tetragonal Ta2AuZn (space group P4/mmm, No. 123) was studied in r²SCAN, where its unit cell volume equals 65.84 Å³, its number of atoms in the cell equals 4 and its volume per atom equals 16.46 Å³. Within SCAN, cubic RuCuAl6 (space group Fm-3m, No. 225) is found to have a cell volume V (Z = 4) of 452.4 Å³. Within HSE, trigonal Ag2Al3 (space group P-3m1, No. 164) is found to have a unit cell volume of 89.67 Å³, a number of formula units Z of 1 and a volume per atom of 17.93 Å³. Within MACE-MPA-0 (machine-learned potential), orthorhombic ordered Hf0.25Zr0.5Ti0.25Si (space group Pmm2, No. 25) is found to have a unit-cell volume (8 atoms) of 137.3 Å³. rhombohedral Hg2Zn5S4Se3 (space group R3m, No. 160) was studied in GGA-PBEsol, where its unit cell volume (hexagonal axes) equals 935.2 Å³ and its number of atoms in the cell equals 42. Within r²SCAN, orthorhombic Ba6Rh5O16 (space group Cmce, No. 64) is found to have a unit-cell volume (Z = 4) of 1589 Å³. Within r²SCAN+rVV10, PtRh4Ti5 (space group P4/mmm) is found to have a unit-cell volume (Z = 1) of 148.2 Å³. Au3TaSe4 (space group P-43m) was studied in r²SCAN+rVV10, where its unit cell volume (Z = 1) equals 217.3 Å³. rhombohedral PtRhCo2 (space group R-3m, No. 166) was studied in MACE-MPA-0 (machine-learned potential), where its volume of the conventional unit cell (hexagonal axes, Z = 3) equals 160.4 Å³. monoclinic GeSi3 (space group Cm, No. 8) was studied in GFN1-xTB (tight binding), where its conventional cell volume equals 540.4 Å³ and its number of formula units Z equals 6. Within r²SCAN+SOC, rhombohedral SrPd2In (space group R-3m, No. 166) is found to have a cell volume V (hexagonal axes, 12 atoms) of 287.1 Å³. monoclinic CaMg2PAs (space group Cm, No. 8) was studied in vdW-DF, where its volume of the conventional unit cell (Z = 2) equals 236.0 Å³.